Calculated properties

Crystal; Symmetry; Functional; Formation energy [eV per atom]
RuNaK₂F₆; P2₁/c, #14; r2SCAN; -2.6